formula; space group; case; method; result
HgMg3S4; R3m; -; GGA-PBEsol; electron effective mass m* 0.18 m_0
V2Ni6Ru; C2/m; -; r2SCAN meta-GGA; "net magnetization 0.20 T; spin polarisation at the Fermi level -35 %"
RbLuMgS₃; Cmcm, orthorhombic; -; r²SCAN+rVV10 shifted to the HSE06 gap; "long-wavelength index of refraction 2.08; ion-clamped dielectric constant 4.32; index of refraction at 589 nm 2.15; Δn(λ → ∞) 0.086; optical birefringence at 589 nm 0.104; Abbe number (ν_d) 20"
LaYO₄; P1, triclinic; ε_biax = +4.5% in the (010) plane; GGA-PBEsol; total (electronic + ionic) dielectric constant 18